When electron transport in CsBePO4 in Pnma, no. 62 is calculated with HSE06 + SOC, the Seebeck coefficient at 300 K (doping 1e+18 per cm³) is -390 μV/K, the Seebeck coefficient at 300 K (doping 1e+19 per cm³) is -201 μV/K and the Seebeck coefficient at 300 K (doping 1e+20 per cm³) is -66 μV/K. We ran HSE06 + SOC on electron transport in Y2TeO6 in P212121, no. 19 and found that its Seebeck coefficient at 300 K (doping 1e+18 per cm³) is -422 μV/K, its Seebeck coefficient at 300 K (doping 1e+19 per cm³) is -230 μV/K and its Seebeck coefficient at 300 K (doping 1e+20 per cm³) is -78 μV/K.